First-principles data

ZnSnAsP (I212121), (011) surface
functional: r²SCAN+rVV10
γ_surf: 0.9 J/m2

Yb₂ZnSe₄ (Fd3̄m)
functional: r²SCAN
remark: without scattering by electrons or spins
lattice thermal conductivity κ_a at room temperature from r2SCAN BTE calculations: 4.47 W m-1 K-1
phonon thermal conductivity along b at room temperature from r²SCAN Boltzmann transport calculations: 4.47 W m-1 K-1
phonon thermal conductivity along the c axis at room temperature from r2SCAN Boltzmann transport calculations: 4.47 W m-1 K-1
lattice contribution to the thermal conductivity at room temperature (directional average, single isotope per element, r2SCAN + BTE): 4.52 W m-1 K-1
max. principal κ_L (300 K, BTE, r2SCAN): 4.47 W m-1 K-1

MnZn₂Al₆ (P6̄2c)
functional: HSE
density of electronic states g(E) within roughly 0.4 eV on either side of the Fermi level: 0.348 states/eV per atom
spin polarization near the Fermi level: -9.71 %
largest single-site spin moment (m_max): 3.720 Bohr magnetons

ordered Mg₀.₂₅Cd₀.₇₅Te (P4̄3m), Hᵢ defect, at the defect's most favorable μ limit
functional: r²SCAN+rVV10 with HSE06 band edges
charge-state +1 formation energy (E_F at the VB maximum): 1.08 eV
charge-state 0 formation energy (E_F at the VB maximum): 2.65 eV
charge-state -1 formation energy (E_F at the VB maximum): 3.37 eV

Ge5S2Te3 (Cm)
functional: HSE
calculated energy band gap: 0.8 eV

SrMg₄Zn (Pmma)
functional: r²SCAN
ε_2^inter(3 eV): 5.3
ε_2^inter(5 eV): 1.6

URhGa (P-62m)
functional: r²SCAN
electron occupation of the 6d subshell per uranium atom: 2.7
centre of gravity of the occupied U 6d states with respect to the Fermi energy: -2.79 eV
electron occupation of the 5f subshell per uranium atom: 2.9
centre of gravity of the occupied U 5f states with respect to the Fermi energy: -0.84 eV
electron occupation of the 4d subshell per rhodium atom: 8.1
centre of gravity of the occupied Rh 4d states with respect to the Fermi energy: -3.05 eV

Rh₂CuSn₂ (Pmma)
functional: r²SCAN
ħω_p: 4.53 eV
rms electron group velocity at E_F: 5.50 ×10⁵ m/s
interconnect figure of merit ρλ: 14.0 ×10⁻¹⁶ Ω m²
minimum plasma frequency: 3.38 eV
largest principal plasma frequency: 5.97 eV
ρλ along the most favorable axis: 9.07 ×10⁻¹⁶ Ω m²

P3TeO9 (Cc)
functional: r²SCAN
shear modulus: 15.6 GPa
Young's modulus: 39.7 GPa
ν: 0.27
density ρ: 3.35 g/cc
bulk modulus (K): 22.6 GPa
universal anisotropy index A^U: 4.0

CaAl₃ (R3̄m)
functional: r²SCAN
ε_2^inter(3 eV): 16
ε_2^inter(5 eV): 3.5

SrAgSF (P4/nmm), S on F's site
functional: r²SCAN with HSE06 band edges
remark: further charges may be stable; The perfect crystal gains by a distortion that a defect or a carrier set off in another calculation, so it is probably unstable at 0 K, and these numbers are for the undistorted form
transition level (+/−) above E_v: 0.93 eV
transition level (+/−) below E_c: 1.39 eV

YZn2Al2 (I4/mmm)
functional: GGA-PBEsol
remark: without LO-TO splitting
highest optical phonon frequency at Γ: 305 cm^-1

RbKRuCl6 (P312)
functional: r²SCAN+rVV10 shifted to the HSE06 gap
calculated absorption onset relative to the band gap: 0.63 eV
optical absorption edge at 10 μm⁻¹ (direct transitions only): 3.03 eV
direct optical absorption coefficient α at λ = 589 nm: 0.16 per μm
ideal PCE at 0.5 μm absorber thickness (direct transitions only): 7.7 %

Mn₂Ga₂S₅ (P3̄m1)
functional: r²SCAN+rVV10
interlayer slip barrier per unit area: 1.62 meV Å⁻²

wurtzite-stannite Cu2ZnGeS4 (Pmn21), Pm on Cu's site, in the growth that favours it most
functional: r²SCAN with HSE06 band edges
remark: further charges may be stable
formation energy for E_F in the middle of the band gap: 3.53 eV

ScNi2Al3 (P6/mmm)
functional: r²SCAN
λ at the reflectance dip: 420 nm
reflectance R(λ_dip): 38 %

SrLaAgSe₃ (P2₁/m)
functional: r²SCAN+rVV10
distance to the convex hull: 38 meV atom⁻¹
cohesive energy (E_coh): 4.69 eV/atom
density ρ: 5.74 g/cc

YHfNi (P4/nmm)
functional: r²SCAN+rVV10
shear modulus: 37 GPa
Young's modulus: 98 GPa

In₃CrF₆ (R3̄)
functional: r²SCAN+U
conduction-band density-of-states effective mass: 0.79 m₀
conduction-band effective DOS at room temperature: 1.8e+19 cm⁻³
energy of the next same-spin conduction band above the lowest conduction band: 0.00 eV
energy of the opposite-spin conduction band minimum above the CBM: 0.49 eV
m_h*: 0.79 m₀
effective hole mass for density of states calculations: 2.3 m₀

CaAl₂ZrO₆ (P4/mmm)
functional: GGA-PBEsol
calculated direct gap E_g,dir: 2.405 eV

Ag(O₂)F (C222₁)
functional: r²SCAN
calculated energy band gap: 1.2 eV

Ag₃PO₄ (C2/c), positive charge carriers (holes)
functional: HSE06 with spin–orbit coupling
thermopower S with 1e+18 carriers/cm³ at room temperature: 611 uV/K
thermopower S with 1e+19 carriers/cm³ at room temperature: 413 uV/K
thermopower S with 1e+20 carriers/cm³ at room temperature: 224 uV/K
thermopower S with 1e+21 carriers/cm³ at room temperature: 76 uV/K

α-ThSi2-type AmSi₂
functional: r²SCAN
ρλ product along the least favorable axis: 52.4 ×10⁻¹⁶ Ω m²

vacancy-ordered double perovskite Cs2HfBr6 (Fm-3m)
functional: TASK
calculated energy band gap: 4.5 eV

KCoVCl₆ (C2)
functional: r²SCAN+U+rVV10
EFG tensor eigenvalue V_zz for K: -1.11 ×10²¹ V/m²
potassium electric field gradient (EFG) asymmetry parameter: 0.08
abs(C_Q) for K: 1.62 MHz
highest K NQR frequency: 0.813 MHz
EFG tensor eigenvalue V_zz for Co: 8.17 ×10²¹ V/m²
cobalt electric field gradient (EFG) asymmetry parameter: 0.31

CaSbAsO6 (P-31c), electrons
functional: HSE06 with spin–orbit coupling
thermopower S with 1e+18 carriers/cm³ at room temperature: -387 uV/K
thermopower S with 1e+19 carriers/cm³ at room temperature: -198 uV/K
thermopower S with 1e+20 carriers/cm³ at room temperature: -60 uV/K

Sc₆Ni₅Pt (Cmmm)
functional: r²SCAN
remark: metallic, and in good metals electrons carry most of the heat
bulk/shear modulus ratio: 2.49
longitudinal wave velocity: 5.34 km s⁻¹
transverse sound velocity: 2.73 km s⁻¹
average speed of sound: 3.06 km s⁻¹
Debye characteristic temperature: 361 K
minimal lattice thermal conductivity (k_min): 0.95 W m-1 K-1

Hf₂Ir₅Ga (Pbam)
functional: r²SCAN
ε_2^inter(0.5 eV): 47
ε_2^inter(0.75 eV): 41
ε_2^inter(1 eV): 34
ε_2^inter(1.25 eV): 29
ε_2^inter(1.5 eV): 24
ε_2^inter(2 eV): 20

La3ZnAl2 (P-3m1)
functional: r²SCAN
free-carrier plasma energy without interband screening: 2.75 eV
lowest unscreened intraband plasma energy over electric-field directions: 2.70 eV
lowest plasmon energy: 11.89 eV
−ε_1/ε_2 at 633 nm: 0.02
percentage of solar radiation absorbed by an opaque slab: 39 %
daylight transmission at 10 nm thickness: 17 %

Eu(BF₄)₂ (C2/m)
functional: r²SCAN
shear modulus: 16.2 GPa
Young's modulus: 44.0 GPa
ν: 0.36
density ρ: 4.27 g/cc
bulk modulus (K): 48.7 GPa
universal anisotropy index A^U: 17

Nb₂Pd₉Pt (P4/mmm)
functional: r²SCAN
reflectivity (450 nm): 63 %
reflectivity (550 nm): 63 %
reflectivity (633 nm): 65 %
reflectivity (650 nm): 65 %

infinite-layer LaNiO₂, +2.4% [001] uniaxial strain
functional: GGA-PBEsol
density of electronic states g(E) within roughly 0.2 eV on either side of the Fermi level: 0.318 states/eV per atom
avg. Fermi velocity v_F: 4.894 10⁵ m/s
spin polarization near the Fermi level: -10.26 %
largest single-site spin moment (m_max): 0.142 Bohr magnetons